DFT results

Within r2SCAN+rVV10 and r2SCAN, In₅As₃S₃ (Pmm2, No. 25) is found to have an effective LO phonon energy ħω_LO of 22 meV.
CuAgSr₂O₄ (P4/mmm, No. 123) was studied in HSE06 + spin-orbit coupling, where its 300 K thermoelectric power (TEP) without doping equals 16 uV/K, its 600 K thermoelectric power (TEP) without doping equals 29 uV/K and its 900 K thermoelectric power (TEP) without doping equals 38 uV/K.